Ga$_{2}$SrP$_{2}$ (space group R$\bar{3}$m)
functional: the Wannier-Mott model (on r2SCAN's masses and permittivity)
Wannier-Mott exciton binding energy: 0.0075 eV
exciton radius in the hydrogenic Wannier-Mott model: 89.4 Å